DFT results

Task: estimate the PBEsol result for VHfSi (space group P4/nmm, tetragonal).
Answer: out-of-plane (c-axis) ρλ product 29.58 10⁻¹⁶ Ω m²

Q: What does PBEsol give for SnCu3Ca2 (space group R-3m, rhombohedral) (at the lattice parameters of Ca2Pt3Sn)?
A: The out-of-plane (c-axis) ρλ product is 11.81 10⁻¹⁶ Ω m².

Task: estimate the r2SCAN result for AlPd2ScSr (space group I-4m2, tetragonal).
Answer: out-of-plane (c-axis) ρλ product 17.83 10⁻¹⁶ Ω m²

Q: What does r2SCAN give for AlGa2Pd2 (space group P-3m1, trigonal)?
A: The out-of-plane (c-axis) ρλ product is 17.07 10⁻¹⁶ Ω m².

Task: estimate the r2SCAN result for YAgZn (space group P-6m2).
Answer: out-of-plane (c-axis) ρλ product 9.390 10⁻¹⁶ Ω m²

Task: estimate the PBEsol result for Sn5Sr (space group P6/mmm, hexagonal).
Answer: out-of-plane (c-axis) ρλ product 17.34 10⁻¹⁶ Ω m²

Q: What does PBEsol give for Pd2LuGe2 (space group I4/mmm, tetragonal)?
A: The out-of-plane (c-axis) ρλ product is 7.453 10⁻¹⁶ Ω m².

Task: estimate the r2SCAN result for CuPdSb2 (space group P-3m1, trigonal).
Answer: out-of-plane (c-axis) ρλ product 13.17 10⁻¹⁶ Ω m²